Simulation summary

ZnMgS2 in Pna21, no. 33 by DFT (r2SCAN) -> shear modulus 26.1 GPa, Young's modulus 69.5 GPa, Poisson ratio 0.33, density 3.02 g/cm³, hydrostatic bulk modulus 68.2 GPa, universal anisotropy index 0.12
Ruddlesden-Popper Fe2Sr3O7 by DFT (r2SCAN) -> nearest neighbours (Fe–O) 1.91 Å, nearest neighbours (Sr–O) 2.51 Å
InSiSe3 in P-31m, no. 162 by HSE06 with spin-orbit coupling where it matters, averaged at 300 K, over all directions -> mean hole mass in HSE06 0.93 mₑ
GaMgF5 in C2/c, no. 15, -3.6% biaxial strain in (100), no Poisson relaxation by G0W0+BSE -> binding energy of the lowest direct exciton 1.935 eV, energy of the lowest bright exciton 9.280 eV, refractive index at 589 nm with excitons 1.413